r²SCAN gives Gd2PbPd2 [P4/mbm, tetragonal] a total magnetic moment per atom of 0.00 μB/atom. r2SCAN+U predicts that F6NiZn [P312, trigonal] (temperature: 300) has a κL along the highest-κ direction at 300 K (r2SCAN, BTE) of 8.80 W m⁻¹ K⁻¹, a smallest eigenvalue of the κL tensor at 300 K (r2SCAN-BTE) of 5.61 W m⁻¹ K⁻¹, a κph anisotropy ratio (max/min, 300 K, r2SCAN-BTE) of 1.57, an isotropic average of the lattice thermal conductivity tensor at 300 K without isotopic disorder (phonon Boltzmann equation, r2SCAN meta-GGA) of 6.73 W m⁻¹ K⁻¹, a r2SCAN average phonon linewidth-to-frequency ratio at 300 K of 2.1 % and a phonon mean free path at 50% cumulative lattice thermal conductivity at 300 K (BTE, r2SCAN) of 19.1 nm.